Compound	Method	Remark	Result
SrMg2Bi2(0001)/BiTaO4(010) heterojunction	r2SCAN+rVV10 with HSE06 band edges	-	band offset VBM(film) − VBM(substrate) 3.23 eV
ZrOS(110)/SrHfO3(001) heterojunction	r2SCAN+rVV10 with HSE06 band edges	-	band offset VBM(film) − VBM(substrate) 1.69 eV; band offset CBM(film) − CBM(substrate) -0.57 eV
CaS(100)/monoclinic HfO2(111) heterojunction	r2SCAN+rVV10 with HSE06 band edges	-	band offset VBM(film) − VBM(substrate) 1.96 eV; band offset CBM(film) − CBM(substrate) -0.311 eV
I-42d ZnSnAs2(110) on F-43m InP(110)	r2SCAN+rVV10 with HSE06 band edges	not checked against measurements	band offset VBM(film) − VBM(substrate) 0.52 eV; band offset CBM(film) − CBM(substrate) -0.22 eV
InSe(0001) [P63/mmc]/BaSiO3(001) heterojunction	r2SCAN+rVV10 with HSE06 band edges	-	band offset VBM(film) − VBM(substrate) 1.09 eV; band offset CBM(film) − CBM(substrate) -4.25 eV
GaP(110)/rhombohedral MoS2(0001) heterojunction	r2SCAN+rVV10 with HSE06 band edges	-	band offset VBM(film) − VBM(substrate) -0.14 eV; band offset CBM(film) − CBM(substrate) 0.66 eV
YTaO4(001)/Ba2ZrO4(110) heterojunction	r2SCAN+rVV10 with HSE06 band edges	-	band offset VBM(film) − VBM(substrate) -0.693 eV; band offset CBM(film) − CBM(substrate) 0.330 eV
Fd-3m Ge(100) on P21/c Ca3WO6(001)	r2SCAN+rVV10 with HSE06 band edges	-	band offset VBM(film) − VBM(substrate) 3.89 eV; band offset CBM(film) − CBM(substrate) -0.0589 eV